Computed values

With r2SCAN+U, we obtain for Mn1 O11 P4 (space group P2₁/c) (at 300 kelvin) an isochoric heat capacity of 1.89 MJ/(m³ K).

Calculations on strontium metaborate (SrB₂O₄) (space group Pbcn) (at 300 kelvin) with r²SCAN yield an isochoric heat capacity of 2.04 MJ/(m³ K).

With r2SCAN+rVV10, we obtain for O8 Pd1 S2 (space group C2/m) (at 300 kelvin) an isochoric heat capacity of 2.06 MJ/(m³ K).

With r2SCAN+U, we obtain for Tb2Co(SO4)2(TeO3)2 (space group P-1) (at 300 K) an isochoric heat capacity of 2.15 MJ/(m³ K).

With r²SCAN, we obtain for wadeite-type K₂TiSi₃O₉ (at 300 kelvin) an isochoric heat capacity of 2.14 MJ/(m³ K) and a cubic forces at classical thermal displacements percent of harmonic of 14.